YAgGe₂ [P4/mmm] was studied in r2SCAN, where its energy above hull equals 166 meV/atom, its cohesive energy equals 4.06 eV/atom, its states at Fermi level equals 0.39 per eV per atom, its unenhanced Sommerfeld coefficient equals 3.68 mJ/(mol K²) and its density equals 7.17 g/cm³.
Within r2SCAN+rVV10, Cs₂HgP₂S₆ [R-3m] is found to have an energy above hull of 94 meV/atom, a cohesive energy of 3.21 eV/atom, a states at Fermi level of 0.10 per eV per atom, an unenhanced Sommerfeld coefficient of 2.6 mJ/(mol K²), a density of 4.12 g/cm³ and a formation energy with spin-orbit coupling of -0.677 eV/atom.
Ti4VS8 [C2/m] was studied in r2SCAN, where its energy above hull equals 0.0 meV/atom, its cohesive energy equals 5.18 eV/atom, its states at Fermi level equals 0.41 per eV per atom, its unenhanced Sommerfeld coefficient equals 12.5 mJ/(mol K²) and its density equals 3.50 g/cm³.
Within r2SCAN+rVV10, AgBiSn2Te4 [P2/m] is found to have an energy above hull of 38 meV/atom, a cohesive energy of 3.04 eV/atom, a states at Fermi level of 0.12 per eV per atom, an unenhanced Sommerfeld coefficient of 2.16 mJ/(mol K²), a density of 7.30 g/cm³ and a formation energy with spin-orbit coupling of -0.188 eV/atom.
Li₂RhIn [F-43m] was studied in r2SCAN, where its energy above hull equals 0.0 meV/atom, its cohesive energy equals 3.15 eV/atom, its states at Fermi level equals 0.33 per eV per atom, its unenhanced Sommerfeld coefficient equals 3.12 mJ/(mol K²) and its density equals 6.26 g/cm³.
Within r2SCAN, Ti2RhPtAl2 [P-6m2] is found to have an energy above hull of 48 meV/atom, a cohesive energy of 5.51 eV/atom, a states at Fermi level of 0.59 per eV per atom, an unenhanced Sommerfeld coefficient of 8.34 mJ/(mol K²), a density of 8.27 g/cm³ and a formation energy with spin-orbit coupling of -0.894 eV/atom.
Within r2SCAN, LuNiGe [Pnma] is found to have an energy above hull of 0.0 meV/atom, a cohesive energy of 5.12 eV/atom, a states at Fermi level of 0.45 per eV per atom, an unenhanced Sommerfeld coefficient of 3.21 mJ/(mol K²) and a density of 10.22 g/cm³.
Within r2SCAN, Sr₃Ag₃Zn₂ [Cmcm] is found to have an energy above hull of 11 meV/atom, a cohesive energy of 2.39 eV/atom, a states at Fermi level of 0.55 per eV per atom, an unenhanced Sommerfeld coefficient of 10.40 mJ/(mol K²) and a density of 5.63 g/cm³.
HfGa₂Al₃ [P-4m2] was studied in r2SCAN, where its energy above hull equals 76 meV/atom, its cohesive energy equals 4.03 eV/atom, its states at Fermi level equals 0.30 per eV per atom, its unenhanced Sommerfeld coefficient equals 4.26 mJ/(mol K²), its density equals 6.20 g/cm³ and its formation energy with spin-orbit coupling equals -0.224 eV/atom.
Nb₂CoRh [P4/mmm] was studied in r2SCAN, where its energy above hull equals 70 meV/atom, its cohesive energy equals 5.98 eV/atom, its states at Fermi level equals 0.74 per eV per atom, its unenhanced Sommerfeld coefficient equals 7.00 mJ/(mol K²) and its density equals 9.59 g/cm³.
ZrTiInAl [P4mm] was studied in r2SCAN, where its energy above hull equals 46 meV/atom, its cohesive energy equals 4.48 eV/atom, its states at Fermi level equals 0.72 per eV per atom, its unenhanced Sommerfeld coefficient equals 6.76 mJ/(mol K²) and its density equals 6.13 g/cm³.
Ag₄Br₅Cl₂ [P-1] was studied in r2SCAN+rVV10, where its energy above hull equals 75 meV/atom, its cohesive energy equals 2.41 eV/atom, its states at Fermi level equals 0.46 per eV per atom, its unenhanced Sommerfeld coefficient equals 11.9 mJ/(mol K²) and its density equals 5.04 g/cm³.